| Compound | Symmetry | Method | Bulk modulus [GPa] |
|---|---|---|---|
| Ru2V4W3 | P-3m1 | DFT (r2SCAN) | 272 |
| AuBi3CoCu | P-3m1 | MACE-MPA-0 (machine-learned potential) | 69 |
| K2LaP2S7 | P21/c | r2SCAN+rVV10 | 23 |
| FeMo3NNi | P213 | DFT (r2SCAN) | 270 |